Simulation summary

Task: estimate the MS2 result for GaAlN₂ [R3m, no. 160].
Answer: cell volume (hexagonal axes) 129.5 Å³, number of atoms in the cell 12 and volume per atom 10.79 Å³

Q: What does PET-OMAD-S+D3(BJ) (machine-learned potential) give for HfSn₂S₄Se₂ [Cm, no. 8]?
A: The cell volume (18 atoms) is 393.5 Å³.

Q: What does TM give for NbV₂S₃ [R32, no. 155]?
A: The cell volume (hexagonal axes, 18 atoms) is 249.9 Å³ and the volume per atom is 13.88 Å³.

Task: estimate the PBEsol result for TiSe₂ [C2/m, no. 12].
Answer: cell volume (24 atoms) 584.4 Å³

Q: What does PBE give for 10H-ZnS?
A: The cell volume is 403.7 Å³, the number of formula units Z is 10 and the volume per atom is 20.19 Å³.

Q: What does r2SCAN+U give for NiTi(BO₃)₂ [R3̄, no. 148]?
A: The cell volume (hexagonal axes, 30 atoms) is 269.1 Å³.

Q: What does r2SCAN give for BaZnO₂ [P3₁21, no. 152]?
A: The cell volume is 201.5 Å³ and the number of atoms in the cell is 12.

Task: estimate the PBEsol result for CoNiGeSi [Pmc2₁, no. 26].
Answer: cell volume 98.02 Å³ and number of atoms in the cell 8

Q: What does optPBE-vdW give for SnGe₃O₆ [R3, no. 146]?
A: The cell volume (hexagonal axes) is 454.2 Å³, the number of formula units Z is 3 and the volume per atom is 15.14 Å³.

Q: What does PBEsol give for In₄NPAs₂ [Cm, no. 8]?
A: The cell volume is 381.6 Å³ and the number of atoms in the cell is 16.

Q: What does r2SCAN give for TlPd2TiO5 [Cmmm]?
A: The cell volume is 461.2 Å³, the number of formula units Z is 4 and the volume per atom is 12.81 Å³.

Q: What does r2SCAN give for LaRh6Ge3Si [P-6m2]?
A: The cell volume is 170.1 Å³ and the number of atoms in the cell is 11.

Task: estimate the LDA result for Cr₂S₃ [R3̄, no. 148].
Answer: cell volume (hexagonal axes, 30 atoms) 444.8 Å³

Q: What does r2SCAN give for Ta₂O₅ [Pmmn, no. 59]?
A: The cell volume (14 atoms) is 193.4 Å³ and the volume per atom is 13.81 Å³.

Q: What does EAM (force field) give for Pt2CuAl [P4/mmm] (remark: doubtful: it relaxed to a cell whose proportions differ from the given one's by over 8%)?
A: The cell volume is 55.98 Å³ and the number of formula units Z is 1.

Q: What does r2SCAN give for La₂MgSnO₆ [P2₁/c, no. 14]?
A: The cell volume is 259.6 Å³ and the number of formula units Z is 2.

Task: estimate the PBEsol result for BeAu₂ [I4/mmm, no. 139].
Answer: cell volume (6 atoms) 83.82 Å³

Task: estimate the MACE-MPA-0 (machine-learned potential) result for Ca2RhZn3 [P63/mmc].
Answer: cell volume 230.3 Å³ and number of formula units Z 2

Q: What does LDA give for WHfS₄ [P6̄m2, no. 187]?
A: The cell volume is 111.2 Å³ and the number of formula units Z is 1.

Q: What does HSE06 give for perovskite GdScO₃?
A: The cell volume (Z = 4) is 250.0 Å³.

Task: estimate the r2SCAN result for Hf3Ti3Al2 [Pmmm].
Answer: cell volume (8 atoms) 147.5 Å³

Task: estimate the LDA result for AgAl₃As₂Se₂ [P4̄m2, no. 115].
Answer: cell volume (8 atoms) 186.1 Å³

Task: estimate the r2SCAN result for Zr₂Nb₄Al₃C₃ [C2/c, no. 15].
Answer: cell volume (Z = 4) 733.9 Å³ and volume per atom 15.29 Å³

Task: estimate the r2SCAN+rVV10 result for Cu₂MgGeSe₄ [Pc, no. 7].
Answer: cell volume 357.6 Å³, number of atoms in the cell 16 and volume per atom 22.35 Å³

Task: estimate the r2SCAN result for ScAl2B6 [P6/mmm].
Answer: cell volume (Z = 1) 80.46 Å³ and volume per atom 8.940 Å³

Q: What does r2SCAN+U give for Sr3CaMn2W2O12 [P1]?
A: The cell volume is 255.2 Å³ and the number of atoms in the cell is 20.

Q: What does r2SCAN give for Mo₂Ni₃Ir₄ [C2/m, no. 12]?
A: The cell volume (Z = 2) is 239.2 Å³.

Q: What does MACE-MPA-0 (machine-learned potential) give for Pb₂ZnSe₃ [P3m1, no. 156]?
A: The cell volume (Z = 2) is 402.0 Å³.

Q: What does PET-MAD-S 1.6 (machine-learned potential) give for VBGe₂ [P3m1, no. 156]?
A: The cell volume is 60.60 Å³ and the number of atoms in the cell is 4.

Q: What does r2SCAN give for RbClF₂ [R3̄m, no. 166]?
A: The cell volume (hexagonal axes, 12 atoms) is 310.4 Å³ and the volume per atom is 25.86 Å³.

Q: What does r2SCAN+U give for Mn₂PaNbO₈ [P1, no. 1]?
A: The cell volume (12 atoms) is 133.7 Å³.

Q: What does r2SCAN+rVV10 give for C10H8N6 [P21/c]?
A: The cell volume is 457.4 Å³, the number of formula units Z is 2 and the volume per atom is 9.530 Å³.